Simulation summary

crystal  symmetry  method  result
NaNi(SO4)F  C2/c  r²SCAN+U  electric field gradient Vzz at Na 1.62 ×10²¹ V/m²; ηQ(Na) 0.97; Na quadrupolar coupling magnitude 4.08 MHz; highest Na NQR frequency 2.34 MHz; electric field gradient Vzz at Ni -6.39 ×10²¹ V/m²; ηQ(Ni) 0.26
Zr2FeNiSb2  R3m  DFT-r2SCAN  electric field gradient Vzz at Fe 1.38 ×10²¹ V/m²; ηQ(Fe) 0.00; electric field gradient Vzz at Ni -1.14 ×10²¹ V/m²; ηQ(Ni) 0.00; Ni quadrupolar coupling magnitude 4.47 MHz; highest Ni NQR frequency 2.23 MHz
In₃Mo₂V₄C₃  No. 15  DFT-r2SCAN  electric field gradient Vzz at Mo -0.77 ×10²¹ V/m²; ηQ(Mo) 0.88; Mo quadrupolar coupling magnitude 0.412 MHz; highest Mo NQR frequency 0.111 MHz
Cr₃Zr₂Si  No. 63  DFT-r2SCAN  electric field gradient Vzz at Zr -2.75 ×10²¹ V/m²; ηQ(Zr) 0.49; Zr quadrupolar coupling magnitude 11.7 MHz; highest Zr NQR frequency 3.36 MHz; electric field gradient Vzz at Si 2.26 ×10²¹ V/m²; ηQ(Si) 0.74
chalcopyrite cadmium silicon phosphide  -  DFT-r2SCAN  electric field gradient Vzz at Cd 6.53 ×10²¹ V/m²; ηQ(Cd) 0.00; electric field gradient Vzz at Si -0.021 ×10²¹ V/m²; ηQ(Si) 0.00; electric field gradient Vzz at P -5.06 ×10²¹ V/m²; ηQ(P) 0.85
Pt₇ScP₂  No. 139  DFT-r2SCAN  electric field gradient Vzz at Sc -0.05 ×10²¹ V/m²; ηQ(Sc) 0.00; Sc quadrupolar coupling magnitude 0.244 MHz; highest Sc NQR frequency 0.052 MHz; electric field gradient Vzz at P 0.58 ×10²¹ V/m²; ηQ(P) 0.00
MgHf2Au2  P4/mbm  DFT-r2SCAN  electric field gradient Vzz at Mg 0.87 ×10²¹ V/m²; ηQ(Mg) 0.00; Mg quadrupolar coupling magnitude 4.16 MHz; highest Mg NQR frequency 1.25 MHz
La6Cu2Sn7  C2/m  DFT-r2SCAN  electric field gradient Vzz at Cu 1.03 ×10²¹ V/m²; ηQ(Cu) 0.12; Cu quadrupolar coupling magnitude 5.46 MHz; highest Cu NQR frequency 2.74 MHz